First-principles data

Within r2SCAN meta-GGA, tetragonal Pd4CuZn3 (I4/mmm) is found to have a N_4d(E_F) of Pd in states/(eV·Pd atom) of 0.20, a N_3d(E_F) of Cu in states/(eV·Cu atom) of 0.10 and a N_3d(E_F) of Zn in states/(eV·Zn atom) of 0.006.